Computed values

[r²SCAN+rVV10] monoclinic CsScPuBr6 [No. 5]: average volume per atom = 40 Å^3/atom